A 2D form of Bi2Te2S [R-3m] (1 ML) was studied in PBE+D3(BJ), where its cleavage energy equals 0.43 J/m².